{"compound": "ZnAg₂SiO₄", "space_group": "No. 134", "method": "r2SCAN meta-GGA", "cell volume V (Z = 2) [Å³]": 223.0}
{"compound": "orthorhombic GeS", "method": "r2SCAN+rVV10", "cell volume V [Å³]": 166.8, "number of formula units Z": 4}
{"compound": "AlZn₂Cu₃", "space_group": "No. 65", "method": "SG4", "cell volume V (Z = 2) [Å³]": 150.4}
{"compound": "ReTa₈", "space_group": "No. 139", "method": "r2SCAN meta-GGA", "cell volume V [Å³]": 316.6, "number of formula units Z": 2, "volume per atom [Å³]": 17.59}
{"compound": "Ti₂Ni₃PtSi₂", "space_group": "No. 6", "method": "DFT (PBE)", "cell volume V [Å³]": 105.6, "number of formula units Z": 1}
{"compound": "ZnAu₂Sr₈", "space_group": "No. 12", "method": "r2SCAN meta-GGA", "cell volume V (22 atoms) [Å³]": 859.1, "volume per atom [Å³]": 39.05}
{"compound": "ScCaKF₆", "space_group": "No. 174", "method": "DFT (PBEsol)", "cell volume V (9 atoms) [Å³]": 108.9}
{"compound": "L12 MnNi3", "space_group": "Pm-3m", "method": "DFT (PBEsol)", "cell volume V (Z = 1) [Å³]": 43.05, "volume per atom [Å³]": 10.76}
{"compound": "V₃TiTe₈", "space_group": "No. 166", "method": "r2SCAN+rVV10", "cell volume V (hexagonal axes) [Å³]": 970.9, "number of atoms in the cell": 36}
{"compound": "RuFeP₈", "space_group": "No. 5", "method": "r2SCAN meta-GGA", "cell volume V (20 atoms) [Å³]": 305.2}
{"compound": "Ge₇Si", "space_group": "No. 156", "method": "GFN1-xTB (tight binding)", "cell volume V [Å³]": 192.1, "number of atoms in the cell": 8, "volume per atom [Å³]": 24.02}
{"compound": "Hg₄SSe₃", "space_group": "No. 8", "method": "MACE-MPA-0 (machine-learned potential)", "cell volume V [Å³]": 481.1, "number of formula units Z": 2}
{"compound": "zincblende HgSe", "method": "DFT (PBEsol)", "cell volume V (8 atoms) [Å³]": 231.8}
{"compound": "ZnNiMg", "space_group": "No. 74", "method": "PET-OMat-S (machine-learned potential)", "cell volume V (12 atoms) [Å³]": 175.3}
{"compound": "Sn₄CuNi₂", "space_group": "No. 166", "method": "DFT (PBEsol)", "cell volume V (hexagonal axes) [Å³]": 386.0, "number of atoms in the cell": 21}
{"compound": "BiMgS₂I", "space_group": "No. 12", "method": "vdW-DF-cx", "cell volume V [Å³]": 501.8, "number of atoms in the cell": 20}